orthorhombic LiSrAs [Pnma]
functional: r2SCAN+SOC
VB split-off energy: 0.27 eV
energy separation of the spin-split valence bands: 0.00 meV
k-linear spin-splitting coefficient of the valence band: 0.00 eV Å
conduction-band spin splitting: 0.00 meV
spin-splitting parameter α of the conduction band: 0.00 eV Å

tetragonal Y₅PtGa₂ [I4/mcm]
functional: r2SCAN
ε_2^inter(3 eV): 6.6
ε_2^inter(5 eV): 7.7

triclinic C₁₅H₁₄Cl₂ [P1̄]
functional: r2SCAN+rVV10
electron effective mass: 3.00 m_e

Ba2Ag5Sn3 [Ibam]
functional: r2SCAN
average Bader volume of Ba: 27.9 Å³
average Bader volume of Ag: 24.4 Å³
average Bader volume of Sn: 28.4 Å³

tetragonal Ta₄Nb₄Au [I4/mmm]
functional: r2SCAN
remark: metallic, and in good metals electrons carry most of the heat
B/G: 3.12
longitudinal sound velocity v_L: 4.58 km/s
shear-wave speed c_s: 2.17 km/s
v_m: 2.44 km/s
θ_Debye: 278 K
κ_ph,min: 0.72 W/(m·K)

K3SbSe3 [P213]
functional: r2SCAN+rVV10
average Bader volume of K: 22.1 Å³
average Bader volume of Sb: 32.6 Å³
average Bader volume of Se: 43.3 Å³

rhombohedral yttrium borate [R3̄c]
functional: r2SCAN
closest B–O contact distance: 1.38 Å
closest Y–O contact distance: 2.28 Å

tetragonal Ga₃PAs₂ [I4̄m2]
functional: r2SCAN
E_f: -0.47 eV atom⁻¹

hexagonal Nb₅Se₈ [P6₃/mmc]
functional: r2SCAN
average net Bader charge per Nb atom: 1.40 e
average net Bader charge per Se atom: -0.87 e

RbCaIBr2 [P4mm]
functional: r2SCAN+rVV10
electron mass m* in the basal (ab) plane: 0.38 m_e
electron effective mass along the c axis: 0.41 m_e

LaCu3Fe4O12 [Im-3]
functional: r2SCAN+U
splitting between the top valence band and the next same-spin band: 0.00 eV

cubic TiTa₃C₄ [Pm3̄m], neutral Ti vacancy, under titanium-rich conditions
functional: r2SCAN
ΔE_f: 4.95 eV